TaNb8, (100) film, about 10 Å thick | optPBE-vdW | work function: 3.87 eV
Sc2Te (Pnma), (001) surface, ending in Te (out of ScTe) over Sc (out of ScTe), Sc, Sc, Sc, Te, Sc, Te, 2 Sc, Te, Sc, Te, Sc, Sc, Sc, ScTe, ScTe and Sc | DFT (r2SCAN) | work function: 3.21 eV
KMo4O6 (P4/mbm), (110) surface | DFT (r2SCAN) | work function: 2.56 eV
Fe3VHf2 (R-3m, rhombohedral), (0001) surface plane, terminated by 3 Fe, with Hf beneath | DFT (r2SCAN) | work function: 4.48 eV
LiCu2Si (Fm-3m), (110) surface, ending in LiCu2Si over LiCu2Si | DFT (r2SCAN) | work function: 4.14 eV
Pt8Pb (I4/mmm), (411) surface | DFT (r2SCAN) | work function: 5.08 eV
Zr2TiN (P63/mmc), (10-10) surface, 11.0 Å film | r²SCAN+D3(BJ) | work function: 3.44 eV
Cu4KS3 (P4/mmm, tetragonal), (102) surface plane | DFT (r2SCAN) | work function: 4.65 eV
Sc6Ru7Al16 (Fm-3m), (100) surface, ending in Sc4Ru3 over 4 Al | DFT (r2SCAN) | work function: 3.45 eV
Nb6Si5 (Ibam, orthorhombic), (001) surface plane | DFT (r2SCAN) | work function: 3.56 eV
beta-MoB (Cmcm, orthorhombic), (100) surface plane, 9.4 Å film | AM05 | work function: 4.07 eV
GaSi64 (P-43m, cubic), (110) surface plane, GaSi16-terminated, with 16 Si beneath | DFT (r2SCAN) | work function: 4.86 eV